DFT results

Cs<sub>3</sub>HgF<sub>6</sub> (space group P2<sub>1</sub>/c) by r2SCAN meta-GGA → energy above the hull (EAH) 14 meV atom⁻¹, cohesive energy per atom 3.10 eV atom⁻¹, ρ 5.04 g/cm^3, formation energy per atom including spin-orbit coupling -2.330 eV atom⁻¹
Sr<sub>6</sub>YAl(BO<sub>3</sub>)<sub>6</sub> (space group R-3) by Boltzmann equation in r2SCAN → coherence fraction κ<sub>C</sub>/(κ<sub>P</sub> + κ<sub>C</sub>) at 300 K from r2SCAN BTE calculations 16.10 %, ratio of largest to smallest principal lattice thermal conductivity at 300 K from the phonon Boltzmann equation at the r²SCAN level 1.12, smallest eigenvalue of the κ<sub>L</sub> tensor at 300 K (r2SCAN-BTE) 2.30 W/(m K), mean ratio of phonon line width to phonon frequency at 300 K (DFT-BTE, r2SCAN) 2.30 %, isotropic average of the lattice thermal conductivity at 300 K at the r2SCAN level 2.39 W/(m K)
Lu15AgTi7WO40 (space group P1) by r2SCANh → net spin moment 0.00 Bohr magnetons per atom
Sc<sub>4</sub>Rh<sub>2</sub>CuIn (space group R-3m) by r2SCAN meta-GGA → electric field gradient V<sub>zz</sub> at In -1.06 ×10²¹ V/m², EFG asymmetry parameter η at the In site 0.00, absolute value of the nuclear quadrupole coupling constant of indium 19.7 MHz, highest In NQR frequency 3.29 MHz